First-principles data

PBE0 run on corundum-type Tl2O3 finished: total magnetic moment = 0.00 μB/formula unit